DFT results

MoTlOCl4 [#5], two-dimensional structure, 2-layer | rVV10 | cleavage energy Ecl 0.3 J/m2
InSb5Te9 [#8], two-dimensional structure, 1 layer thick | r2SCAN+D3(BJ) | cleavage energy Ecl 0.3 J/m2
TiSnPt2Se8 [#8], two-dimensional structure, 1 layer thick | rVV10 | cleavage energy Ecl 0.4 J/m2
1T'-tungsten(IV) telluride [#11], two-dimensional structure, 1 layer thick | rVV10 | cleavage energy Ecl 0.4 J/m2
NiCuS4 [#15], two-dimensional structure, 2-layer | r2SCAN+rVV10 | cleavage energy Ecl 0.3 J/m2
Hf2Zr2TiSe10 [#8], two-dimensional structure, 1 layer thick | HSE06+D3 | cleavage energy Ecl 0.3 J/m2
Pt2Se3Te [P21/m], sheet, 2 layers | r2SCAN+D3(BJ) | cleavage energy Ecl 0.5 J/m2
NaCN4H3O [#51], two-dimensional structure, 1 layer thick | rev-vdW-DF2 | cleavage energy Ecl 0.9 J/m2
LuInI6 [C2], sheet, 2 layers | HSE06+D3 | cleavage energy Ecl 0.1 J/m2
Hf4TiSSe9 [#8], two-dimensional structure, 1 layer thick | r2SCAN+rVV10 (remark: doubtful: differences from other cells or methods may come from unequal k-meshes, smearings or other settings) | cleavage energy Ecl 0.3 J/m2
ScAgP2Se6 [P-31c], sheet, 4 layers | r2SCAN+D3(BJ)-ATM | cleavage energy Ecl 0.2 J/m2
lithium fluorosulfate [#12], two-dimensional structure, 2-layer | r2SCAN+rVV10 | cleavage energy Ecl 0.3 J/m2
W2S3Te [#12], two-dimensional structure, 1 layer thick | r2SCAN+D3(BJ) | cleavage energy Ecl 0.5 J/m2
PtTeSe4 [P-1], sheet, 1 layer | rVV10 | cleavage energy Ecl 0.5 J/m2
Th2S2SeH2 [#166], two-dimensional structure, 1 layer thick | r2SCAN+D3(BJ) | cleavage energy Ecl 0.3 J/m2
Ta2CSb2 [#166], two-dimensional structure, 1 layer thick | rVV10 (remark: doubtful) | cleavage energy Ecl 0.4 J/m2